DFT results

* SrRe2N4 (Cmm2, No. 35), species: H2O, start: crystal: DFT (r2SCAN) mass that the first step takes up as H2O 7.0 %